Simulation summary

crystal, space group, system, theory, remark, result
wurtzite AlN, P63mc, O on N's site next to Sc on Al's site, HSE, -, net spin moment at charge +1 0 μB; net spin moment at charge 0 1 μB; net spin moment at charge -1 0 μB
rutile GeO2, P42/mnm, As on Ge's site next to N on O's site, HSE, As_Ge–N_O(+6) may not be converged; the host may rearrange around As_Ge–N_O(+6), net spin moment at charge +6 0 μB
cubic Y2O3, -, vacant oxygen site next to zirconium incorporated on the yttrium sublattice, HSE, another spin is within 0.1 eV, net spin moment at charge -1 0 μB
zinc-blende SiGe, -, "vacant germanium site next to carbon incorporated on the silicon sublattice, alloy with ordered site occupancy", HSE, C_Si–v_Ge(-1) can rearrange into a lower defect, net spin moment at charge -1 1 μB
beta-Si3N4, -, magnesium incorporated on the silicon sublattice next to carbon incorporated on the silicon sublattice, HSE, some electrons of C_Si–Mg_Si(-4) may be the host's own; C_Si–Mg_Si(-4) may not be converged, net spin moment at charge -4 0 μB
wurtzite GaN, -, lithium incorporated on the gallium sublattice next to germanium incorporated on the gallium sublattice, HSE, -, net spin moment at charge +1 2 μB; net spin moment at charge 0 1 μB; net spin moment at charge -1 0 μB
zinc-blende ZnS, F-43m, Al on Zn's site next to a vacancy of S, HSE, -, net spin moment at charge +3 0 μB; net spin moment at charge +1 0 μB; net spin moment at charge -1 0 μB
4H-SiC, -, silicon on the carbon site next to phosphorus incorporated on the carbon sublattice, HSE, -, net spin moment at charge +2 1 μB; net spin moment at charge +1 0 μB
wurtzite ZnO, -, lithium incorporated on the zinc sublattice next to indium incorporated on the zinc sublattice, HSE, -, net spin moment at charge 0 0 μB
bixbyite In2O3, -, fluorine interstitial next to silicon incorporated on the indium sublattice, HSE, Si_In–F_i(0) is lower with its parts further apart; Si_In–F_i can rearrange into a lower defect, net spin moment at charge 0 0 μB
MgO, Fm-3m, Li on Mg's site next to Li on Mg's site, HSE, -, net spin moment at charge 0 2 μB; net spin moment at charge -1 1 μB; net spin moment at charge -2 0 μB
InGaZnO4, "P2/m, no. 10", "tin incorporated on the gallium sublattice next to lithium incorporated on the zinc sublattice, alloy with ordered site occupancy", HSE, -, net spin moment at charge +2 2 μB; net spin moment at charge +1 1 μB; net spin moment at charge 0 0 μB
HfZrO4, Pc, "Mg on Hf's site next to W on Hf's site, an ordered alloy", HSE, some electrons of Mg_Hf–W_Hf(-6) may be the host's own; Mg_Hf–W_Hf(-6) may not be converged, net spin moment at charge -6 0 μB
ZrSiO4, "I41/amd, no. 141", lanthanum incorporated on the zirconium sublattice next to fluorine incorporated on the oxygen sublattice, HSE, -, net spin moment at charge +1 1 μB; net spin moment at charge 0 0 μB
zinc-blende GaAs, "F-43m, no. 216", vacant gallium site next to carbon incorporated on the arsenic sublattice, HSE, C_As–v_Ga can rearrange into a lower defect, net spin moment at charge -1 1 μB; net spin moment at charge -2 2 μB; net spin moment at charge -3 1 μB
ferroelectric orthorhombic HfO2, -, zirconium incorporated on the hafnium sublattice next to magnesium incorporated on the hafnium sublattice, HSE, the host may rearrange around Mg_Hf–Zr_Hf(+1), net spin moment at charge +1 1 μB
sphalerite-type CdTe, -, vacant cadmium site next to sodium incorporated on the cadmium sublattice, HSE, -, net spin moment at charge 0 1 μB; net spin moment at charge -1 0 μB; net spin moment at charge -3 0 μB
diamond-cubic Ge, "Fd-3m, no. 227", silicon substitutional next to an aluminum substitutional, HSE, -, net spin moment at charge -1 0 μB
hexagonal La2O3, "P-3m1, no. 164", hydrogen interstitial next to a hydrogen interstitial, HSE, -, net spin moment at charge +2 0 μB; net spin moment at charge 0 0 μB; net spin moment at charge -2 0 μB
cubic Sc2O3, -, vacant scandium site next to silicon incorporated on the scandium sublattice, HSE, the host may rearrange around Si_Sc–v_Sc(+2), net spin moment at charge +2 2 μB
sinoite (Si2N2O), -, vacant silicon site next to fluorine incorporated on the oxygen sublattice, HSE, the host may rearrange around F_O–v_Si(+1), net spin moment at charge +1 0 μB
monoclinic Ga2O3, -, silicon incorporated on the gallium sublattice next to indium incorporated on the gallium sublattice, HSE, -, net spin moment at charge +1 0 μB
α-quartz SiO2, P3221, C on O's site next to C on O's site, HSE, the host may rearrange around C_O–C_O(+2), net spin moment at charge +2 0 μB